| compound | space group | case | theory | remark | E_surf [J m-2] |
|---|---|---|---|---|---|
| (010) Fe7(PO4)6 surface | P-1, triclinic | top layer O (out of FeO3), then FeO2 (out of FeO3) and P | r2SCAN+U | - | 0.68 |
| (100) Ag3PbZn4In(AsO4)6 surface | C2, monoclinic | - | DFT (r2SCAN) | perhaps lowered by a distortion | 0.90 |